{"compound": "NbSiC2", "space_group": "P3m1, trigonal", "method": "GGA-PBEsol", "direction-averaged ρλ [10⁻¹⁶ Ω m²]": 10.33, "ab-plane ρ × λ [10⁻¹⁶ Ω m²]": 12.40, "c-axis resistivity scaling figure of merit (ρ_0λ) [10⁻¹⁶ Ω m²]": 7.745, "Voigt-Reuss-Hill Poisson ratio ν_VRH": 0.310, "longitudinal sound velocity v_l (polycrystalline) [km s⁻¹]": 7.987, "isotropic aggregate V_S [km s⁻¹]": 4.192}
{"compound": "TaSiC2", "space_group": "R3m, rhombohedral", "method": "GGA-PBEsol", "direction-averaged ρλ [10⁻¹⁶ Ω m²]": 15.17, "ab-plane ρ × λ [10⁻¹⁶ Ω m²]": 16.97, "c-axis resistivity scaling figure of merit (ρ_0λ) [10⁻¹⁶ Ω m²]": 12.52, "Voigt-Reuss-Hill Poisson ratio ν_VRH": 0.307, "longitudinal sound velocity v_l (polycrystalline) [km s⁻¹]": 6.464, "isotropic aggregate V_S [km s⁻¹]": 3.410}
{"compound": "WZrN", "space_group": "P3m1, trigonal", "system": "on the lattice of ZrWC", "method": "GGA-PBEsol", "direction-averaged ρλ [10⁻¹⁶ Ω m²]": 11.59, "ab-plane ρ × λ [10⁻¹⁶ Ω m²]": 12.09, "c-axis resistivity scaling figure of merit (ρ_0λ) [10⁻¹⁶ Ω m²]": 10.70, "Voigt-Reuss-Hill Poisson ratio ν_VRH": 0.282, "longitudinal sound velocity v_l (polycrystalline) [km s⁻¹]": 5.570, "isotropic aggregate V_S [km s⁻¹]": 3.068}
{"compound": "GaRu2Ti", "space_group": "P4/mmm, tetragonal", "method": "GGA-PBEsol", "direction-averaged ρλ [10⁻¹⁶ Ω m²]": 9.922, "ab-plane ρ × λ [10⁻¹⁶ Ω m²]": 11.52, "c-axis resistivity scaling figure of merit (ρ_0λ) [10⁻¹⁶ Ω m²]": 7.769, "Voigt-Reuss-Hill Poisson ratio ν_VRH": 0.314, "longitudinal sound velocity v_l (polycrystalline) [km s⁻¹]": 6.143, "isotropic aggregate V_S [km s⁻¹]": 3.197}